[r²SCAN with HSE06 band edges] SrAl2S4 (Fddd), Al on S's site, site 32h at 0.0 0.25 0.67 (remark: further charges may be stable): E_ZPL (hole capture, initial charge 0) = 2.50 eV, lattice relaxation energy for hole capture by the 0 charge state = 0.57 eV, mean phonon energy ħω for hole capture at q = 0 = 35 meV, classical NMP hole-capture barrier (initial charge state 0) = 1.63 eV, PL peak position for radiative hole capture by the 0 charge state = 1.93 eV, full width at half maximum of the emission band at 300 K for hole capture at charge 0 = 0.43 eV
[r²SCAN+U] AlVF5 (Immm): magnetic moment = 0.4 Bohr magnetons per atom
[r2SCAN meta-GGA] Ga4AlP2As3 (R3m), -3% biaxial strain in the (0001) plane: theoretical bandgap = 1.3 eV
[r2SCAN meta-GGA] chalcopyrite Ga₂SbAs: wavenumber of the lowest-lying optical phonon at the Brillouin zone centre (negative if imaginary) = 68.38 cm-1
[r2SCAN meta-GGA] LaYO2(CN2) (P3m1), at 300 K: frequency ω at which the normalized cumulative κL reaches 50% = 80 cm-1, frequency ω at which the normalized cumulative κL reaches 90% = 154 cm-1
[r2SCAN meta-GGA] a-Fe₈₁B₁₀C₉ (remark: a learned potential made the glass): harmonic phonon specific heat at 500 K = 0.497 J/g·K, harmonic phonon specific heat at 600 K = 0.505 J/g·K
[r2SCAN meta-GGA] InAgLa₂ (Fm3̄m, No. 225): In 5s orbital occupancy per atom = 1.2, band center ε_5s − EF of occupied In states = -5.30 eV, In 5p orbital occupancy per atom = 2.3, band center ε_5p − EF of occupied In states = -1.18 eV
[r²SCAN with HSE06 band edges] NaCa₂Si₃O₉H (P1̄, No. 2), Si self-interstitial (Siᵢ), growth conditions giving the lowest defect formation energy: energy of defect formation with the Fermi level at the gap centre = 7.87 eV
[Boltzmann equation in r²SCAN] quaternary Heusler AlCoFeTi: r2SCAN BTE coherent share of κ_lat at 300 K = 0.00 %, r2SCAN Boltzmann-transport lattice thermal conductivity anisotropy (highest/lowest direction) at 300 K = 1.00, 300 K lattice thermal conductivity (LTC) in the lowest-κ direction from r2SCAN Boltzmann transport calculations = 71.97 W m-1 K-1, ⟨Γ/ω⟩ (phonon BTE, r2SCAN, 300 K) = 0.20 %, average lattice thermal conductivity at 300 K (r2SCAN) = 71.97 W m-1 K-1
[HSE06 hybrid DFT] (110)-oriented Pt₅Fe surface (P4/mmm, No. 123), film thickness 7.7 Å: magnetic moment = 0.8 Bohr magnetons per atom
[DFT (PBEsol)] BaLa2O2 (I4/mmm) (remark: the magnetic order is undecided): largest atomic magnetic moment = 0.24 μB, saturation magnetisation μ_0M_s = 0.09 T, absolute spin polarisation at the Fermi level = 2 %
[r²SCAN+rVV10] Rb₂GeBr₄ (I4/mmm, No. 139): volume = 36 A^3/atom
[r2SCAN meta-GGA] MgPt3Ga3 (R-3): imaginary dielectric function ε2 (interband only) at 0.5 eV = 53, imaginary dielectric function ε2 (interband only) at 0.75 eV = 39, imaginary dielectric function ε2 (interband only) at 1 eV = 32, imaginary dielectric function ε2 (interband only) at 1.25 eV = 28, imaginary dielectric function ε2 (interband only) at 1.5 eV = 26, imaginary dielectric function ε2 (interband only) at 2 eV = 26
[r²SCAN+rVV10] Au₅CuSe₃ (P4/nmm, No. 129): magnetic moment = 0.0 Bohr magnetons per atom
[r2SCAN meta-GGA] UMgSr₂O₆ (P2₁/c, No. 14): mean Bader effective charge QB of Sr = 1.62 e, mean Bader effective charge QB of Mg = 1.76 e, mean Bader effective charge QB of U = 2.90 e, mean Bader effective charge QB of O = -1.32 e
[r2SCAN meta-GGA] SnCaO₃ (R3̄, No. 148): gravimetric heat capacity (T = 300 K) = 0.476 J/g·K
[r²SCAN+rVV10] Cs₅P₂I (I4/mcm, No. 140): in-plane (ab) electron effective mass = 2.0 m_e, conduction-band effective mass along c = 0.56 m_e
[r²SCAN+rVV10] Ag₂Cs₃Br₇ (I4/mmm, No. 139): Cs 5p orbital occupancy per atom = 6.0, band center ε_5p − EF of occupied Cs states = -7.11 eV, Ag 4d orbital occupancy per atom = 9.6, band center ε_4d − EF of occupied Ag states = -3.69 eV, Br 4p orbital occupancy per atom = 5.6, band center ε_4p − EF of occupied Br states = -1.84 eV
[r2SCAN meta-GGA] Fe₄DySi₂ (Pnnm, No. 58) (remark: 4f moments left out): largest atomic magnetic moment = 2.57 μB, saturation magnetisation μ_0M_s = 1.07 T, absolute spin polarisation at the Fermi level = 26 %, energetic preference for ferromagnetism over the lowest-lying alternative ordering = 6 meV per magnetic atom
[HSE06 hybrid DFT] Ga₅RuU (P4/mmm, No. 123) (remark: not the ground state): theoretical bandgap = 0.0 eV
[r2SCAN meta-GGA] Au2Ga2Se3S (C2): E above hull = 71 meV per atom, E_coh = 3.31 eV per atom, density ρ = 6.94 g/cc, formation enthalpy with spin-orbit coupling = -0.413 eV per atom
[r²SCAN shifted to the HSE06 gap] SnPdSr₂O₆ (P2₁/c, No. 14): theoretical E_onset − Eg = 0.37 eV, direct optical absorption onset E_onset at 10 μm⁻¹ = 2.68 eV, direct absorption coefficient at 589 nm = 0.20 per μm, photovoltaic efficiency limit of a 0.5 μm film from direct optical transitions = 14.6 %
[r2SCAN meta-GGA] GaYGe₂ (P4/mmm, No. 123): bulk modulus = 78 GPa
[r2SCAN meta-GGA] Hf₃C₂N (P3̄m1, No. 164): width of the hyperbolic region = 0.00 eV, mean interband ε″ (800–2500 nm) = 11
[r²SCAN+rVV10] HgTlSbTe₃ (Cmc2₁, No. 36): Tl 6s orbital occupancy per atom = 1.9, occupied Tl 6s band centre relative to the VBM = -5.16 eV, Tl 6p orbital occupancy per atom = 1.2, Hg 5d orbital occupancy per atom = 9.9, occupied Hg 5d band centre relative to the VBM = -7.22 eV, Sb 5s orbital occupancy per atom = 1.9
[PET-OMat-S (machine-learned potential)] Zr2PS2 (R-3m), Cl substituting for S, 1 in 14 (remark: doubtful: it includes the strain energy of another functional's geometry): substitution energy E_sub = -0.6 eV
[r2SCAN meta-GGA] V₂CaO₆ (C2/m, No. 12), absolute temperature 300 K: median group velocity of heat-carrying phonons along the direction of lowest thermal conductivity = 1.8 km s⁻¹, median relaxation time τ of the heat carriers in the most thermally resistive direction = 2.6 ps
[r2SCAN meta-GGA] Rb2TlAsF6 (R3): theoretical direct gap Eg,dir with spin-orbit coupling included = 4.41 eV
[HSE06 hybrid DFT] Bi₂ErK₃S₆ (C2/m, No. 12) (remark: 4f levels left out): theoretical bandgap = 2.8 eV
[HSE06 hybrid DFT] grossular (Al₂Ca₃Si₃O₁₂): theoretical minimum direct band gap = 7.07 eV, theoretical band gap with SOC = 7.07 eV
[HSE06 hybrid DFT] BiAuNaK (P2₁/m, No. 11): theoretical minimum direct band gap = 1.26 eV, theoretical band gap with SOC = 0.64 eV, theoretical direct gap Eg,dir with spin-orbit coupling included = 0.89 eV
[r²SCAN+rVV10] CdSnAs₂(101) (I4̄2d)/CaSO₄(100) (Cmcm) stack: work per unit area to separate the interface into two free surfaces = 0.289 J m-2, minimum interfacial distance = 2.42 Å, interfacial dipole = 0.0435 eV